Task: estimate the r2SCAN result for tetragonal CaZr<sub>2</sub>Pt<sub>2</sub> (I4/mmm, #139).
Answer: Zr quadrupolar coupling magnitude 36.9 MHz and Zr NQR frequency ν<sub>NQR</sub> (highest line) 11.1 MHz

Task: estimate the r2SCAN result for K2BaPa2O7 (I4/mmm).
Answer: Ba quadrupolar coupling magnitude 4.39 MHz, Ba NQR frequency ν<sub>NQR</sub> (highest line) 2.19 MHz, principal component of the electric field gradient at the protactinium site 3.17 ×10²¹ V/m² and quadrupole asymmetry parameter for protactinium 0.00

Q: What does r2SCAN give for monoclinic RbInCr<sub>2</sub>O<sub>8</sub> (C2/m, #12)?
A: The In quadrupolar coupling magnitude is 21.5 MHz, the In NQR frequency ν<sub>NQR</sub> (highest line) is 3.40 MHz, the principal component of the electric field gradient at the chromium site is 1.01 ×10²¹ V/m², the quadrupole asymmetry parameter for chromium is 0.64, the Cr quadrupolar coupling magnitude is 3.65 MHz and the Cr NQR frequency ν<sub>NQR</sub> (highest line) is 1.95 MHz.

Task: estimate the r2SCAN+rVV10 result for C10H4Cl5NO2S (P-1).
Answer: S quadrupolar coupling magnitude 33.0 MHz and S NQR frequency ν<sub>NQR</sub> (highest line) 18.7 MHz

Q: What does r2SCAN give for rhombohedral La<sub>2</sub>Co<sub>3</sub>Ni (R-3m, #166)?
A: The Co quadrupolar coupling magnitude is 19.9 MHz, the Co NQR frequency ν<sub>NQR</sub> (highest line) is 3.95 MHz, the principal component of the electric field gradient at the nickel site is -4.17 ×10²¹ V/m², the quadrupole asymmetry parameter for nickel is 0.00, the Ni quadrupolar coupling magnitude is 16.3 MHz and the Ni NQR frequency ν<sub>NQR</sub> (highest line) is 8.16 MHz.

Task: estimate the r2SCAN result for monoclinic BaZrSiO<sub>5</sub> (C2/c, #15).
Answer: Zr quadrupolar coupling magnitude 85.6 MHz, Zr NQR frequency ν<sub>NQR</sub> (highest line) 24.3 MHz, principal component of the electric field gradient at the silicon site -0.65 ×10²¹ V/m² and quadrupole asymmetry parameter for silicon 0.20

Q: What does r2SCAN give for rhombohedral Mg<sub>2</sub>Ni<sub>3</sub>In<sub>2</sub> (R-3m, #166)?
A: The In quadrupolar coupling magnitude is 189 MHz and the In NQR frequency ν<sub>NQR</sub> (highest line) is 31.5 MHz.

Task: estimate the r2SCAN result for hexagonal MgZrCu (P-62m, #189).
Answer: Zr quadrupolar coupling magnitude 21.6 MHz and Zr NQR frequency ν<sub>NQR</sub> (highest line) 6.46 MHz

Task: estimate the r2SCAN result for hexagonal Ta<sub>2</sub>GeB (P6<sub>3</sub>/mmc, #194).
Answer: Ge quadrupolar coupling magnitude 61.3 MHz, Ge NQR frequency ν<sub>NQR</sub> (highest line) 10.2 MHz, principal component of the electric field gradient at the boron site -0.07 ×10²¹ V/m², quadrupole asymmetry parameter for boron 0.00, B quadrupolar coupling magnitude 0.067 MHz and B NQR frequency ν<sub>NQR</sub> (highest line) 0.034 MHz

Task: estimate the r2SCAN result for orthorhombic CrFe<sub>2</sub>CoP<sub>2</sub> (Pmc2<sub>1</sub>, #26).
Answer: Co quadrupolar coupling magnitude 22.6 MHz and Co NQR frequency ν<sub>NQR</sub> (highest line) 4.51 MHz

Q: What does r2SCAN give for monoclinic NaScV<sub>2</sub>O<sub>7</sub> (C2, #5)?
A: The Sc quadrupolar coupling magnitude is 7.15 MHz, the Sc NQR frequency ν<sub>NQR</sub> (highest line) is 1.41 MHz, the principal component of the electric field gradient at the vanadium site is 3.65 ×10²¹ V/m², the quadrupole asymmetry parameter for vanadium is 0.55, the V quadrupolar coupling magnitude is 4.59 MHz and the V NQR frequency ν<sub>NQR</sub> (highest line) is 0.953 MHz.

Task: estimate the r2SCAN result for monoclinic Ti<sub>2</sub>Au<sub>6</sub>Zn (C2/m, #12).
Answer: Zn quadrupolar coupling magnitude 2.69 MHz and Zn NQR frequency ν<sub>NQR</sub> (highest line) 0.734 MHz

Task: estimate the r2SCAN result for hexagonal Ca<sub>2</sub>IrGa<sub>3</sub> (P6<sub>3</sub>/mmc, #194).
Answer: Ga quadrupolar coupling magnitude 38.2 MHz and Ga NQR frequency ν<sub>NQR</sub> (highest line) 19.2 MHz

Q: What does r2SCAN give for rhombohedral LaMgPt<sub>2</sub> (R-3m, #166)?
A: The Mg quadrupolar coupling magnitude is 12.2 MHz and the Mg NQR frequency ν<sub>NQR</sub> (highest line) is 3.65 MHz.

Task: estimate the r2SCAN result for calcium zincate (CaZn<sub>2</sub>(OH)<sub>6</sub>·2H<sub>2</sub>O).
Answer: Zn quadrupolar coupling magnitude 8.99 MHz and Zn NQR frequency ν<sub>NQR</sub> (highest line) 2.57 MHz

Q: What does r2SCAN give for orthorhombic VAuZn (Cmcm, #63)?
A: The Zn quadrupolar coupling magnitude is 4.40 MHz and the Zn NQR frequency ν<sub>NQR</sub> (highest line) is 1.28 MHz.

Q: What does r2SCAN+rVV10 give for ScMgBi2 (R3m)?
A: The Mg quadrupolar coupling magnitude is 2.87 MHz and the Mg NQR frequency ν<sub>NQR</sub> (highest line) is 0.861 MHz.

Q: What does r2SCAN give for Ba2Pt6GaB (R-3m)?
A: The Ga quadrupolar coupling magnitude is 47.8 MHz and the Ga NQR frequency ν<sub>NQR</sub> (highest line) is 23.9 MHz.

Task: estimate the r2SCAN+U result for monoclinic MgCoP<sub>2</sub>O<sub>7</sub> (C2, #5).
Answer: Co quadrupolar coupling magnitude 107 MHz, Co NQR frequency ν<sub>NQR</sub> (highest line) 22.3 MHz, principal component of the electric field gradient at the phosphorus site 6.62 ×10²¹ V/m² and quadrupole asymmetry parameter for phosphorus 0.06

Task: estimate the r2SCAN result for tetragonal BaMg<sub>2</sub>GeSi (I4mm, #107).
Answer: Mg quadrupolar coupling magnitude 1.33 MHz, Mg NQR frequency ν<sub>NQR</sub> (highest line) 0.371 MHz, principal component of the electric field gradient at the germanium site 11.1 ×10²¹ V/m², quadrupole asymmetry parameter for germanium 0.00, Ge quadrupolar coupling magnitude 52.4 MHz and Ge NQR frequency ν<sub>NQR</sub> (highest line) 8.74 MHz

Task: estimate the r2SCAN result for monoclinic Li<sub>4</sub>InTaO<sub>6</sub> (C2, #5).
Answer: Ta quadrupolar coupling magnitude 273 MHz and Ta NQR frequency ν<sub>NQR</sub> (highest line) 58.4 MHz

Q: What does r2SCAN give for orthorhombic Zr<sub>3</sub>Rh<sub>2</sub>PdZnIn<sub>2</sub> (Amm2, #38)?
A: The In quadrupolar coupling magnitude is 139 MHz and the In NQR frequency ν<sub>NQR</sub> (highest line) is 22.3 MHz.

Q: What does r2SCAN+rVV10 give for orthorhombic Ba<sub>2</sub>MgHfS<sub>5</sub> (Cmc2<sub>1</sub>, #36)?
A: The Hf quadrupolar coupling magnitude is 1663 MHz and the Hf NQR frequency ν<sub>NQR</sub> (highest line) is 344 MHz.

Q: What does r2SCAN give for tetragonal La<sub>2</sub>Ni<sub>4</sub>InP<sub>3</sub> (P-4m2, #115)?
A: The In quadrupolar coupling magnitude is 350 MHz and the In NQR frequency ν<sub>NQR</sub> (highest line) is 58.3 MHz.

Q: What does r2SCAN give for tetragonal CrPdAl<sub>2</sub> (P4/mmm, #123)?
A: The Pd quadrupolar coupling magnitude is 71.1 MHz, the Pd NQR frequency ν<sub>NQR</sub> (highest line) is 21.3 MHz, the principal component of the electric field gradient at the aluminum site is -0.73 ×10²¹ V/m², the quadrupole asymmetry parameter for aluminum is 0.54, the Al quadrupolar coupling magnitude is 2.60 MHz and the Al NQR frequency ν<sub>NQR</sub> (highest line) is 0.744 MHz.

Task: estimate the r2SCAN result for tetragonal Zr<sub>4</sub>TaIn<sub>3</sub> (I4/mmm, #139).
Answer: Ta quadrupolar coupling magnitude 862 MHz and Ta NQR frequency ν<sub>NQR</sub> (highest line) 185 MHz

Q: What does r2SCAN give for orthorhombic SrCaPtAg (Amm2, #38)?
A: The Ca quadrupolar coupling magnitude is 1.40 MHz, the Ca NQR frequency ν<sub>NQR</sub> (highest line) is 0.292 MHz, the principal component of the electric field gradient at the silver site is 9.06 ×10²¹ V/m² and the quadrupole asymmetry parameter for silver is 0.20.

Q: What does r2SCAN give for rhombohedral Ca<sub>2</sub>ScNi<sub>9</sub> (R-3m, #166)?
A: The Sc quadrupolar coupling magnitude is 19.6 MHz and the Sc NQR frequency ν<sub>NQR</sub> (highest line) is 4.19 MHz.

Q: What does r2SCAN+U+rVV10 give for monoclinic Rb<sub>2</sub>KMnCl<sub>6</sub> (P2<sub>1</sub>/c, #14)?
A: The K quadrupolar coupling magnitude is 3.19 MHz, the K NQR frequency ν<sub>NQR</sub> (highest line) is 1.63 MHz, the principal component of the electric field gradient at the manganese site is -5.65 ×10²¹ V/m², the quadrupole asymmetry parameter for manganese is 0.21, the Mn quadrupolar coupling magnitude is 45.1 MHz and the Mn NQR frequency ν<sub>NQR</sub> (highest line) is 13.4 MHz.

Task: estimate the r2SCAN+rVV10 result for triclinic LiAg<sub>2</sub>IBr<sub>6</sub> (P1, #1).
Answer: I quadrupolar coupling magnitude 2450 MHz and I NQR frequency ν<sub>NQR</sub> (highest line) 733 MHz

Q: What does r2SCAN give for hexagonal Ba<sub>5</sub>Ga<sub>2</sub>Al<sub>3</sub>Ge (P-6m2, #187)?
A: The Al quadrupolar coupling magnitude is 3.56 MHz and the Al NQR frequency ν<sub>NQR</sub> (highest line) is 1.01 MHz.

Q: What does r2SCAN+rVV10 give for BiCuIn4Se8 (R3m)?
A: The Cu quadrupolar coupling magnitude is 5.20 MHz and the Cu NQR frequency ν<sub>NQR</sub> (highest line) is 2.60 MHz.